According to r²SCAN+SOC, negative charge carriers (e⁻) in CaYCuSe2S in Cmcm has a Seebeck coefficient (1e+18 cm⁻³ doping, 300 K) of -456 μV K⁻¹, a Seebeck coefficient (1e+19 cm⁻³ doping, 300 K) of -262 μV K⁻¹, a Seebeck coefficient (1e+20 cm⁻³ doping, 300 K) of -98 μV K⁻¹ and a Seebeck coefficient (1e+21 cm⁻³ doping, 300 K) of -24 μV K⁻¹.
At the r²SCAN+SOC level, negative charge carriers (e⁻) in HgCd3O4 in Pmn21 (remark: The undoped crystal's own electrons and holes change the coefficient by 10 μV/K or more up to 10¹⁹ per cm³ at 300 K, up to 10¹⁹ at 600 K and up to 10¹⁹ at 900 K, and the second set's often at heavier doping and lower temperature too. Those values hang on the gap, and on giving electrons and holes the same relaxation time. r2SCAN usually makes a gap too narrow. HSE06 gives these bands a gap of 0.56 eV) shows a Seebeck coefficient (1e+18 cm⁻³ doping, 300 K) of -87 μV K⁻¹, a Seebeck coefficient (1e+19 cm⁻³ doping, 300 K) of -89 μV K⁻¹ and a Seebeck coefficient (1e+20 cm⁻³ doping, 300 K) of -30 μV K⁻¹.
According to r²SCAN+SOC, negative charge carriers (e⁻) in CaPd3Ti4O12 in Im-3 (remark: The undoped crystal's own electrons and holes change the coefficient by 10 μV/K or more up to 10¹⁸ per cm³ at 600 K and up to 10¹⁹ at 900 K, and the second set's often at heavier doping and lower temperature too. Those values hang on the gap, and on giving electrons and holes the same relaxation time. r2SCAN usually makes a gap too narrow. HSE06 gives these bands a gap of 2.12 eV) has a Seebeck coefficient (1e+18 cm⁻³ doping, 300 K) of -664 μV K⁻¹, a Seebeck coefficient (1e+19 cm⁻³ doping, 300 K) of -467 μV K⁻¹, a Seebeck coefficient (1e+20 cm⁻³ doping, 300 K) of -277 μV K⁻¹ and a Seebeck coefficient (1e+21 cm⁻³ doping, 300 K) of -122 μV K⁻¹.
According to r²SCAN+SOC, negative charge carriers (e⁻) in CuBSeS in I212121 has a Seebeck coefficient (1e+18 cm⁻³ doping, 300 K) of -481 μV K⁻¹, a Seebeck coefficient (1e+19 cm⁻³ doping, 300 K) of -286 μV K⁻¹, a Seebeck coefficient (1e+20 cm⁻³ doping, 300 K) of -116 μV K⁻¹ and a Seebeck coefficient (1e+21 cm⁻³ doping, 300 K) of -30 μV K⁻¹.